Simulation summary

* yttrium platinum antimonide (space group F-43m, #216): GGA-PBEsol lowest q = 0 optical phonon frequency ν_opt (minus sign if imaginary) 132.3 cm^-1, average κL at 300 K 5.310 W/(m K), isotopically pure lattice thermal conductivity κ_pure at 300 K, averaged over x, y and z 5.332 W/(m K)